Computed values

## tetragonal LiCe₂CuO₂Te₂ [P4̄m2, No. 115]
DFT (r2SCAN) results
E above hull: 9 meV/atom
atomisation energy per atom: 5.19 eV atom⁻¹
mass per unit volume: 6.48 g/cm³
ΔH_f (incl. SOC): -2.231 eV atom⁻¹

## orthorhombic SrZn₂As₂ [Pnma, No. 62]
DFT (r2SCAN) results
E above hull: 29 meV/atom
atomisation energy per atom: 2.88 eV atom⁻¹
mass per unit volume: 5.57 g/cm³

## Sr2WO5 [C2/c]
DFT (r2SCAN) results
E above hull: 64 meV/atom
atomisation energy per atom: 6.13 eV atom⁻¹
mass per unit volume: 6.22 g/cm³
ΔH_f (incl. SOC): -2.899 eV atom⁻¹

## HgNpS2 [P-3m1]
r²SCAN+rVV10 results
E above hull: 178 meV/atom
atomisation energy per atom: 4.20 eV atom⁻¹
mass per unit volume: 7.37 g/cm³
ΔH_f (incl. SOC): -1.176 eV atom⁻¹

## rhombohedral NbHSeS [R3m, No. 160]
r²SCAN+rVV10 results
E above hull: 0.0 meV/atom
atomisation energy per atom: 4.66 eV atom⁻¹
mass per unit volume: 5.30 g/cm³

## tetragonal LiAg₂SbSe₄ [I4̄, No. 82]
r²SCAN+rVV10 results
E above hull: 41 meV/atom
atomisation energy per atom: 3.07 eV atom⁻¹
mass per unit volume: 5.24 g/cm³
ΔH_f (incl. SOC): -0.369 eV atom⁻¹

## rhombohedral LiAgF₆ [R3̄, No. 148]
DFT (r2SCAN) results
E above hull: 0.0 meV/atom
atomisation energy per atom: 2.66 eV atom⁻¹
mass per unit volume: 3.99 g/cm³

## orthorhombic Sr₂CrO₄ [Pnma, No. 62]
r²SCAN+U results
E above hull: 27 meV/atom
mass per unit volume: 4.64 g/cm³